{"compound": "C3H3CsN2O3S", "space_group": "P21/c", "method": "r2SCAN+rVV10", "electron mass (along b) [m_e]": 2.3, "electron mass (along c) [m_e]": 2.4}
{"compound": "P63/mmc BN(0001) on monolayer MoSe2", "method": "r2SCAN+rVV10", "remark": "this method missed its lab check", "static permittivity of the film along the normal": 3.25}
{"compound": "Sr2AgP (strontium silver phosphide)", "space_group": "R-3m", "method": "r2SCAN+rVV10", "mean electron effective mass [electron masses]": 0.29}
{"compound": "Y2Cu3Ga5 intermetallic", "space_group": "P-4m2", "method": "r²SCAN", "mean Bader basin volume (Y) [Å³]": 16.2, "mean Bader basin volume (Cu) [Å³]": 15.8, "mean Bader basin volume (Ga) [Å³]": 18.5}
{"compound": "beta-LaSc3(BO3)4", "space_group": "R32", "system": "at 600 K", "method": "r²SCAN", "lattice thermal conductivity within one 100 nm grain (a) [W/(m K)]": 1.9, "lattice thermal conductivity within one 100 nm grain (b) [W/(m K)]": 1.9, "lattice thermal conductivity within one 100 nm grain (c) [W/(m K)]": 1.6}
{"compound": "Cs2Ag2VTe4 (cesium silver vanadium telluride)", "space_group": "C222", "method": "r2SCAN+rVV10", "calculated band gap [eV]": 0.00}
{"compound": "elemental silicon", "system": "complex formed by S at a substitutional site and Se at a substitutional site", "method": "r²SCAN", "binding energy (positive if they attract) (S_Si(+1) + Se_Si(+1) → S_Si–Se_Si(+2)) [eV]": 1.84, "binding energy (positive if they attract) (S_Si(+1) + Se_Si(0) → S_Si–Se_Si(+1)) [eV]": 1.99, "binding energy (positive if they attract) (S_Si(0) + Se_Si(0) → S_Si–Se_Si(0)) [eV]": 1.90}
{"compound": "CaIrPt intermetallic", "space_group": "Imma", "method": "r²SCAN", "states at the Fermi level per eV per atom of its element (Ca 3d)": 0.093, "states at the Fermi level per eV per atom of its element (Ir 5d)": 0.90, "states at the Fermi level per eV per atom of its element (Pt 5d)": 0.34}